Calculated properties

crystal; space group; method; remark; result
Pd2Sn4Bi3; R-3m; r2SCAN; -; conventional cell volume (hexagonal axes, 27 atoms) 724.4 Å³
Ge13C3; R3m; PBEsol; -; volume of the conventional unit cell (hexagonal axes, Z = 3) 888.6 Å³
Cd3ZnSe4; I-42m; Stillinger-Weber (force field); -; "cell volume 422.2 Å³; number of formula units Z 2"
CoCuAl4O8; F-43m; MACE-MPA-0 (machine-learned potential); -; "volume of the unit cell 550.1 Å³; number of formula units Z 4"
Ti2Fe2Ir2SnAl; P-4m2; HSE06; -; "unit-cell volume 112.5 Å³; number of formula units Z 1"
Fe6CoPd5; P4/mmm; EAM (force field); -; unit cell volume (Z = 1) 157.0 Å³
Pd3ZnSb; P21/m; r2SCAN; -; conventional cell volume (10 atoms) 160.1 Å³
ordered GaAs0.75P0.25; Pmm2; GFN1-xTB (tight binding); -; cell volume (8 atoms) 188.8 Å³
MgNi2; Fd-3m; SCAN+rVV10; -; "volume of the unit cell 299.1 Å³; number of atoms in the cell 24"
Ti5Ir3; Im-3m; mBEEF; -; unit cell volume (16 atoms) 235.5 Å³
SrCdSi; P63/mmc; PBEsol; -; "unit cell volume 153.2 Å³; number of atoms in the cell 6"
BaPdAgSnGe; Imm2; MS-PBEl; -; "conventional cell volume 238.6 Å³; number of formula units Z 2"
EuNp(PO4)2; P-1; r2SCAN; -; "volume of the conventional unit cell 291.8 Å³; number of formula units Z 2"
SC16 GaAs; -; PET-OMat-S (machine-learned potential); -; volume of the conventional unit cell (16 atoms) 351.0 Å³
AlB2-type TiB2; P6/mmm; rSCAN; -; "conventional cell volume 25.50 Å³; number of atoms in the cell 3; volume per atom 8.500 Å³"
EuIr2Ga3; Cmcm; PBE+U; -; "unit-cell volume 457.7 Å³; number of atoms in the cell 24"
In2PAs; P-4m2; GFN1-xTB (tight binding); -; "unit cell volume 109.0 Å³; number of formula units Z 1; volume per atom 27.25 Å³"
SrZnF4; Cmcm; HSE06; -; "unit cell volume 351.2 Å³; number of atoms in the cell 24"
ordered Sc2OsIn0.5Al0.5; Pmmm; PET-OMat-S (machine-learned potential); -; "unit cell volume (8 atoms) 151.4 Å³; volume per atom 18.93 Å³"
WTc4N3; P-6m2; r2SCAN; -; cell volume V (Z = 1) 87.52 Å³
Cd2Ge; Fm-3m; PBEsol; -; "volume of the unit cell 270.0 Å³; number of formula units Z 4; volume per atom 22.50 Å³"
Au2SnSe3; Imm2; PET-MAD-S 1.6 (machine-learned potential); -; "unit cell volume 323.4 Å³; number of formula units Z 2"
HfNiC2; P4/nmm; r2SCAN; -; volume of the conventional unit cell (Z = 2) 80.30 Å³
Ti2Nb2Co3Ru; Fmmm; MACE-MPA-0 (machine-learned potential); doubtful: it relaxed to a cell whose proportions differ from the given one's by over 8%; unit cell volume (Z = 4) 454.7 Å³
Pd4GeSi; P-6m2; MACE-MPA-0 (machine-learned potential); -; "unit-cell volume 89.22 Å³; number of formula units Z 1"
In5AlAs2Sb4; P3m1; PBEsol; -; "cell volume V 378.2 Å³; number of formula units Z 1"
Ga2SiSe; Pmm2; vdW-DF-cx; -; conventional cell volume (4 atoms) 95.27 Å³
Zr8Ag4Zn3Hg; Immm; PBEsol; -; "cell volume 600.0 Å³; number of formula units Z 2"
PbNb2O6; P-31m; HSE06; -; "unit cell volume 130.6 Å³; number of formula units Z 1; volume per atom 14.51 Å³"
ordered CuGa0.5Al0.5O2; P-3m1; MACE-MPA-0 (machine-learned potential); -; "unit cell volume 86.90 Å³; number of atoms in the cell 8"
CuAl2; P-3m1; EAM (force field); doubtful: it relaxed to a cell whose proportions differ from the given one's by over 8%; "cell volume (3 atoms) 45.46 Å³; volume per atom 15.15 Å³"
Sc2PSe; C2/m; PET-MAD-S 1.6 (machine-learned potential); -; "unit cell volume 156.2 Å³; number of formula units Z 2"